Computed values

With r²SCAN, we obtain for Ba2RuPtGa6 in R-3m, no. 166 an EFG V_zz (Ga) of -12.1 ×10²¹ V/m², a η of the EFG at Ga of 0.31, a magnitude of C_Q(Ga) of 50.1 MHz and a max. NQR freq. (Ga) of 25.4 MHz. With r²SCAN, we obtain for SrGa2O4 in Ama2, no. 40 a powder SHG coefficient of 0.89 pm/V, a max. d_SHG (all polarizations parallel) of 1.47 pm/V and a nonlinear optical Miller delta δ_M of 0.090 pm/V. Calculations on Sc2MnAlC in P4/mmm with r²SCAN yield a volume per atom of 16.1 Å^3/atom. Calculations on TaFeRuGa in F-43m, no. 216 (at 600 K) with r²SCAN yield a cutoff frequency for 50% of the phonon heat transport of 103 cm-1 and a cutoff frequency for 90% of the phonon heat transport of 209 cm-1. Calculations on Cu3Cr8SnS16 in R3m, no. 160 with r²SCAN yield a magnitude of the spin contribution to the copper magnetic moment in the presence of SOC of 0.12 μ_B, a magnitude of the spin contribution to the chromium magnetic moment in the presence of SOC of 2.73 μ_B and a net spin magnetisation including spin-orbit coupling of 22.94 μB per formula unit. Calculations on C32H26N2O12 in P-1, no. 2 with r2SCAN+rVV10 yield an average Bader volume per C atom of 8.6 Å^3, an average Bader volume per H atom of 5.4 Å^3, an average Bader volume per O atom of 16.3 Å^3 and an average Bader volume per N atom of 15.9 Å^3. Calculations on a neutral S monovacancy (V(S)) in Ca15Mg6Sb4As2S12 in P3, no. 143 with r2SCAN+rVV10 yield a net magnetic moment of the vacancy supercell relative to the pristine supercell of 1 μ_B. Calculations on a complex of a Mg atom occupying a Si lattice site and a Be atom occupying a Si lattice site (Mg(Si)–Be(Si)) in 4H-SiC in P63mc, no. 186 with HSE06 yield a (0/1-) acceptor level above the valence band of 0.69 eV, a (0/1-) acceptor level below the conduction band of 2.45 eV, a (1-/2-) double acceptor level above the valence band of 1.11 eV, a (1-/2-) double acceptor level below the conduction band of 2.03 eV, a (2-/3-) triple acceptor level above the valence band of 1.51 eV and a (2-/3-) triple acceptor level below the conduction band of 1.63 eV.